Calculated properties

We ran r²SCANh on CdCu2S3SeSn [Cm, monoclinic] and found that its volume is 21.9 Å³ per atom.
When C12H26Cl2N6O12Pd [P-1, triclinic] is calculated with r²SCAN+rVV10, the mean Bader basin volume (N) is 8.3 Å³, the mean Bader basin volume (H) is 5.5 Å³, the mean Bader basin volume (Pd) is 17.4 Å³, the mean Bader basin volume (C) is 7.7 Å³, the mean Bader basin volume (O) is 15.6 Å³ and the mean Bader basin volume (Cl) is 5.3 Å³.
When La2O5Pd2 [P4_2/m, tetragonal] is calculated with r²SCAN, the static dielectric constant is 17.6.
When Ca9F14O2 [P-3, trigonal] is calculated with r²SCAN, the nearest neighbours (Ca–O) is 2.15 Å and the nearest neighbours (Ca–F) is 2.30 Å.
When the Ti(Al) defect in AlBr4Cu [P-42c, tetragonal] (host decomposition products as atomic reservoirs) is calculated with r²SCAN+rVV10 with HSE06 band edges, the formation energy with Fermi level at valence band top (charge +1) is -0.40 eV, the formation energy with Fermi level at valence band top (charge 0) is 0.91 eV and the formation energy with Fermi level at valence band top (charge -1) is 3.87 eV.
When CSi [P3m1, trigonal] (under biaxial strain of +1.5% in the (11-20) plane) is calculated with BEEF-vdW, the calculated band gap is 1.82 eV. When unstrained CSi (2H, P63mc) is measured, the band gap is 3.3 eV (indirect).
We ran r²SCAN on orthorhombic Br3CsPb [Pnma, orthorhombic] (remark: without LO-TO splitting) and found that its highest zone-center phonon is 148 cm⁻¹.
When ClI3 [Cmc2_1, orthorhombic] is calculated with r²SCAN+rVV10, the calculated band gap is 1.27 eV.
When Al2Cu4FeZn [P4/mmm, tetragonal] is calculated with r²SCAN, the log moment slope with log volume is 0.54.
We ran LDA on C3Ge4Si5 [Cm, monoclinic] (under an applied pressure of 4 GPa) and found that its density of states within about 0.4 eV of the Fermi level is 0.298 states/eV per atom.
When Rh4ZnZr3 [R-3m, rhombohedral] is calculated with r²SCAN (remark: elastically unstable), the elastic constant (C11) is 221 GPa, the elastic constant (C12) is 183 GPa, the elastic constant (C13) is 134 GPa, the elastic constant (C33) is 263 GPa, the elastic constant (C44) is -28.3 GPa and the elastic constant (C14) is -31.1 GPa.
We ran r²SCAN+rVV10 on TiN(001) in contact with MoN-ended δ-MoN-type MoN(11−20) and found that its work of separation is 3.21 J/m² and its spacing is 2.00 Å.
We ran r²SCAN on tetragonal FOY and found that its highest phonon frequency is 624 cm-1, its highest longitudinal phonon frequency at gamma is 607 cm-1, its mean phonon frequency is 298 cm-1, its Debye temperature of the mean phonon frequency is 572 K, its widest phonon gap is 0 cm-1 and its zero point energy is 55.5 meV/atom.
We ran LDA on In3PtSn2Sr3 [P-62m, hexagonal] and found that its density of states within about 0.4 eV of the Fermi level is 0.461 states/eV per atom.
When InMgO4V [P4_122, tetragonal] (at T = 300 K) is calculated with r²SCAN+U, the lattice thermal conductivity is 17 W/(m K), the isotopically pure lattice thermal conductivity is 17 W/(m K), the lattice thermal conductivity in 100 nm grains is 8.4 W/(m K), the lattice thermal diffusivity is 6.4 mm²/s, the isochoric heat capacity is 2.73 MJ/(m³ K) and the heat capacity weighted anharmonic linewidth percent of frequency is 1.2.
We ran r²SCAN+U on Ca2NiO6Ti [R-3, rhombohedral] and found that its electron density of states mass is 3.6 m_e, its effective density of conduction states at 300 K is 1.7e+20 per cm³, its distance to the next conduction band is 0.00 eV, its hole mass is 2.7 m_e, its hole density of states mass is 8.6 m_e and its effective density of valence states at 300 K is 6.3e+20 per cm³.